Simulation summary

[r2SCAN+U] Na₂NiGaO₄ (P2/m): μ0M = 0.14 T
[r²SCAN] Fe5Co3 (P4/mmm): compression modulus = 201 GPa
[r²SCAN] Y₄RhPt₆Ge₆ (Im-3m): compression modulus = 141 GPa
[HSE06 + spin-orbit coupling] LaAsTe (Pnma): intrinsic Seebeck coefficient at 300 K with DOS scattering = -551 uV/K, intrinsic Seebeck coefficient at 600 K with DOS scattering = -271 uV/K, intrinsic Seebeck coefficient at 900 K with DOS scattering = -157 uV/K
[r²SCAN] Ni4SnSb12 (Im-3): rms Fermi velocity = 4.83 10⁵ m/s, unscreened plasma frequency along a = 3.85 eV, plasma frequency along the b axis = 3.85 eV, ħω_p,c = 3.85 eV
[BEEF-vdW] Zr₃NbC₂N₂ (R-3m), (11-20) surface, 4.8 Å thick (remark: doubtful: it includes the strain energy of another functional's geometry): γ_surf = 3.1 J/m2
[r²SCAN] Ta₂Fe (P-3m1): volume = 16 Å3/atom
[r²SCAN] Hf₂MnPd₉ (P4/mmm): calculated Eg^SOC = 0.00 eV
[r²SCAN] Ti2Ta6W (P-3m1): real part of the dielectric function at 633 nm = -4.7, ε″(633 nm) = 11
[r²SCAN] Ni₂Sb (P4/nmm): DOS at EF with SOC = 0.69 per eV per atom
[optB86b-vdW] NiAg₇ (I4/mmm): near-Fermi-level density of states (DOS, window half-width ≈ 0.2 eV) = 0.372 states/eV per atom
[r²SCAN] olivine-type NaLuGeO₄: volume = 13 Å3/atom
[r²SCAN] BaCaLa₂Co (P4/mmm): shortest La–Co distance = 2.76 angstrom, shortest Ca–Co distance = 3.01 angstrom, shortest Ba–Ca distance = 3.90 angstrom
[r²SCAN] SrPbGeO4 (P212121), at 300 K: κph = 1.5 W m-1 K-1, kL (no isotope scattering) = 1.5 W m-1 K-1, κph with boundary scattering for 100 nm grains = 1.2 W m-1 K-1, phononic thermal diffusivity = 0.71 mm²/s, CV per unit volume = 2.14 MJ/(m³ K), heat-capacity-weighted anharmonic linewidth (% of frequency) = 3.3
[vdW-DF-cx] Hf₄IrTl (P4/mmm): ΔEf = -0.4 eV/atom
[SOGGA] Fr2CaH4 (I4/mmm): electron effective mass m* = 0.49 mₑ
[PET-OMat-S (machine-learned potential)] Ba₅SnS₆ (C2/m), under biaxial strain of +1.5% in the (100) plane: volume = 33 Å3/atom
[r2SCAN+U] Fe4O5F3 (P-1): depth of the opposite-spin VBM below the overall VBM = 0.12 eV, energy of the other spin channel's band edge above the conduction band minimum = 1.26 eV
[r²SCAN] L10 TiRh, (100) surface, Ti-terminated, with Rh beneath and, on the other side, Rh-terminated, with Ti beneath: mean surface energy γ = 2.33 J/m2, mean tensile surface stress averaged over in-plane directions = 2.2 N/m
[r2SCAN+rVV10] Ag₂VF₈ (C2/m) (remark: has imaginary modes; without LO-TO splitting): highest-frequency Γ mode without LO–TO splitting = 659 cm⁻¹
[r2SCAN+D3(BJ)] HfSn₃S₄Se₄ (Cm), 2D form, thickness 1 layer: cleaving energy = 0.3 J/m2
[r2SCAN+rVV10 shifted to the HSE06 gap] Ga₂PoSe₂ (I4₁md): refractive index in the long-wavelength limit = 2.74, ion-clamped dielectric constant = 7.50, index of refraction at 589 nm = 3.09, zero-frequency electronic birefringence Δn(0) = 0.002, birefringence at 589 nm = 0.080, threshold energy for direct absorption of 1 per micrometer = 2.30 eV
[r2SCAN+rVV10] ZnBeS2 (I-42d), (102) surface: γ_surf = 0.8 J/m2
[r²SCAN] FrAuSn₂ (Cmcm): plasma energy ħω_p = 2.95 eV, RMS Fermi velocity = 7.96 ×10⁵ m/s, ρ·λ = 46.2 ×10⁻¹⁶ Ω m², min. plasma freq. = 0.71 eV, highest plasma frequency ωp in any direction = 3.72 eV, resistivity × MFP along the best axis = 29.6 ×10⁻¹⁶ Ω m²
[HSE06] ordered CaTe₀.₂₅Se₀.₇₅ (R-3m), constrained to the Sr₄TeSe₃ lattice: calculated band-gap energy = 2.7 eV
[r2SCAN and r2SCAN+rVV10] ordered SnSe₀.₇₅S₀.₂₅ (Pm) (remark: signs depend on the cell's orientation): electrooptic constant r42 = 0.58 pm/V, electrooptic constant r51 = 0.48 pm/V, electrooptic constant r23 = 0.41 pm/V, electrooptic constant r53 = -0.29 pm/V
[HSE06] SrAg₂Se₂ (C2/c), constrained to the SrAg₂Te₂ lattice: calculated band-gap energy = 1.2 eV
[r2SCAN+rVV10] RbBeP (C2/m): energy above the convex hull = 0.0 meV per atom, crystal binding energy relative to isolated atoms = 3.34 eV/atom, density ρ = 2.87 g/cm³
[HSE06] monoclinic Gd2O3 (C2/m), (100) surface, ending in GdO over O, from the bulk band edges: surface electron affinity χ = -0.1 eV; vs lab value: Gd2O3 (Ia-3): surface electron affinity 2.5 eV
[r²SCAN] MnIr2 (Cmmm), +3.6% uniaxial strain along [010]: volume = 14 Å3/atom
[r²SCAN] Hf₄AlC₂Bi (P-6m2): DOS at EF with SOC = 0.27 per eV per atom
[r2SCAN+rVV10 with HSE06 band edges] rhombohedral Fe₂O₃(01-12)/tetragonal CaMoO₄(001): valence band step from CaMoO₄ to Fe₂O₃ = 1.97 eV, conduction band step from CaMoO₄ to Fe₂O₃ = 0.59 eV